Ti4O5F [C2] by r2SCAN meta-GGA => calculated density 4.57 g/cm^3, energy above the lowest-energy combination of other phases 62 meV/atom, cohesive energy of the solid 6.48 eV per atom
Ag2MgSiSe4 [I-42m] by r2SCAN+rVV10 => calculated density 4.89 g/cm^3, energy above the lowest-energy combination of other phases 55 meV/atom, cohesive energy of the solid 3.55 eV per atom
AlLaTiOx glass (Al:La:Ti = 67:24:9) by r2SCAN+rVV10 (remark: a learned potential made the glass) => mass density (ρ) 4.162 g/cm^3, Young's modulus (Y) 112 GPa, mean cation coordination number 5.22, average distance between bonded atoms 2.061 Å, E_form -3.39 eV per atom
silicon magnesium aluminum oxide glass (Mg/(Si+Mg+Al) = 0.13, Al/(Si+Mg+Al) = 0.08) by r2SCAN+rVV10 (remark: a learned potential made the glass) => mass density (ρ) 2.45 g/cm^3